formula; space group; method; unit cell volume [Å³]; number of atoms in the cell; volume per atom [Å³]
monoclinic strontium calcium aluminum arsenide (SrCa2Al2As4); C2/m, no. 12; DFT (PBEsol); 461.1; 18; 25.62